Simulation summary

When InWO4 [P-1, no. 2] is calculated with r²SCAN, the volume of the conventional unit cell is 143.2 Å³ and the number of atoms in the cell is 12. We ran r²SCAN on Cs2TlIrBr6 [P6_3mc, no. 186] and found that its unit-cell volume (Z = 2) is 760.6 Å³. When TlGa2Al3As6 [P3m1] is calculated with SOGGA, the volume of the unit cell is 284.3 Å³, the number of atoms in the cell is 12 and the volume per atom is 23.69 Å³. When ScZn2SbS5O [P1, no. 1] is calculated with MACE-MPA-0 (machine-learned potential), the cell volume is 191.6 Å³ and the number of formula units Z is 1.